Ti₁₃Re₃Pt₁₆N₆ (Pm3̄m), (100) surface plane, alternative termination | r2SCAN | specific surface energy: 2.22 J m⁻²
famatinite In₀.₂₅Ga₀.₇₅As, P = 3 GPa | DD-PBE0 | calculated Eg (direct): 0.858 eV; vs measured: In0.25Ga0.75As (alloy, F-43m): band gap = 1.18 eV (film, strained on GaAs, optical measurement)
C₉H₁₃N₃O₄ (P1̄) | r2SCAN+rVV10 | electron effective mass along a: 3.0 m₀
Cs3B6H12Se4Br (P63mc), N on Se's site, site 6c at 0.23 0.77 0.6 | DD-RSH-CAM | charge-state transition level (+/0) referenced to the VBM: 0.98 eV | donor ionization energy (+/0): 6.15 eV | acceptor ionization energy (0/-): 3.40 eV | charge-state transition level (0/-) under the CBM: 3.73 eV
FeVO₄·H₂O (P1̄) | HSE06 | calculated Eg (direct): 3.76 eV
ordered Cd₀.₂Zn₀.₈S (P3m1), holes | HSE06+SOC | thermoelectric power (TEP) at 300 K with doping of 1e+18 per cubic centimetre: 487 μV K⁻¹ | thermoelectric power (TEP) at 300 K with doping of 1e+19 per cubic centimetre: 295 μV K⁻¹ | thermoelectric power (TEP) at 300 K with doping of 1e+20 per cubic centimetre: 130 μV K⁻¹ | thermoelectric power (TEP) at 300 K with doping of 1e+21 per cubic centimetre: 31 μV K⁻¹
ordered Sn₀.₄Si₀.₂Ge₀.₄ (R3m), P = 2 GPa | r2SCAN | calculated electronic band gap: 0.00 eV
TaIrRhZn (I-4m2), +0.75% uniaxial strain along [001] | PBEsol (remark: without LO-TO splitting) | highest Γ-point phonon frequency: 204 cm^-1
C₃₂H₂₆O₆ (P1̄) | r2SCAN+rVV10 | C 2p electron count per atom (filled states): 2.7 | barycentre of the filled part of the C 2p band referenced to the valence band edge Ev: -5.08 eV | H 1s electron count per atom (filled states): 0.7 | barycentre of the filled part of the H 1s band referenced to the valence band edge Ev: -5.57 eV | O 2p electron count per atom (filled states): 4.3 | barycentre of the filled part of the O 2p band referenced to the valence band edge Ev: -4.15 eV
TaPtZn₂ (P4mm), (110) surface plane, thickness t = 8.0 Å | r2SCAN | specific surface energy: 1.87 J m⁻²
film of Fm3̄m TaN(100) on P4̄2₁m BaSe₃(100) | r2SCAN+rVV10 | shortest interatomic distance across the interface: 2.48 Å | interface dipole Δ: -1.48 eV
Li₃In₁₇N₁₈ (Pm) | HSE06 | calculated electronic band gap: 0.80 eV
half-Heusler ScAuSn (F4̄3m) | r2SCAN | εs: 19.9
film of P2₁3 PtAl(111) on P6₃/mmc GaS(0001) | r2SCAN+rVV10 | shortest interatomic distance across the interface: 2.42 Å | interface dipole Δ: 0.935 eV
Zn₃MnS₄ (P4̄3m) | r2SCAN shifted to the HSE06 gap | direct-transition absorption onset at α = 10 × 10⁴ cm⁻¹: 4.09 eV | absorption coefficient at 589 nm from direct transitions: 0.00 per μm | photovoltaic efficiency limit of a 0.5 μm film from direct optical transitions: 2.4 %
Ni₃Ir₁₃ (Amm2), 193Ir Mössbauer spectrum | r2SCAN | average isomer shift relative to Ir metal: 0.19 mm/s
film of P3̄m1 SnS₂(0001) on P3̄m1 HfSe₂(0001) | r2SCAN+rVV10 | separation work: 0.292 J m⁻² | shortest interatomic distance across the interface: 3.75 Å | interface dipole Δ: 0.0125 eV
Mg₄Zn₃O₇ (Cmmm), carriers: electrons | HSE06 | minimum eigenvalue of the electron effective mass tensor at the HSE06 level: 0.29 m₀ | HSE06 electron effective mass along the heaviest direction: 0.31 m₀ | assured HSE06 electron DOS effective mass: 0.29 m₀ | HSE06 Fermi surface complexity factor for electrons: 1 | assured Fermi surface complexity factor for electrons from HSE06: 1 | minimum same-k energy spacing from the lowest conduction band to the next near the conduction band minimum in HSE06: 1.23 eV
Ba₅Mg (P4/mmm), (110) surface plane, thickness t = 12.3 Å | AM05 (remark: doubtful: it includes the strain energy of another functional's geometry) | specific surface energy: 0.52 J m⁻²
CaNbO3 (Pnma) | PBEsol | shear modulus of elasticity: 79 GPa | tensile modulus: 205 GPa
SrAg₂SnSe₂S₂ (C2), holes | HSE06+SOC | thermoelectric power (TEP) at 300 K with doping of 1e+18 per cubic centimetre: 380 μV K⁻¹ | thermoelectric power (TEP) at 300 K with doping of 1e+19 per cubic centimetre: 192 μV K⁻¹ | thermoelectric power (TEP) at 300 K with doping of 1e+20 per cubic centimetre: 59 μV K⁻¹
a-Si₀.₉₅Al₀.₀₅O₀.₇₉N₀.₇₉ | r2SCAN+rVV10 (remark: a learned potential made the glass; this method failed its lab check; its conductivities tend to be low) | κAF at 100 K: 0.461 W/m-K | κAF at 150 K: 0.719 W/m-K | κAF at 200 K: 0.915 W/m-K | κAF at 250 K: 1.06 W/m-K | κAF at 400 K: 1.33 W/m-K | κAF at 500 K: 1.42 W/m-K
HfVO₄ (C2/m), (100) surface plane, thickness t = 6.0 Å | HSE06 | maximum local spin moment: 0.799 μB
Li₇Nb₁₂O₂₄ (P1̄) | r2SCAN | formation energy: -2.60 eV per atom